First-principles data

Q: What does r2SCAN give for Cu2AuGa8 (P4/mmm)?
A: The total magnetic moment is 0.00 μB per formula unit.

Q: What does r2SCAN give for α-P3N5 (C2/c)?
A: The total magnetic moment is 0.00 μB per formula unit.

Task: estimate the r2SCAN result for Li3Ag2F4 (R-3m).
Answer: total magnetic moment 0.00 μB per formula unit

Q: What does PBEsol give for CsCl-type NpTe?
A: The total magnetic moment is 4.74 μB per formula unit.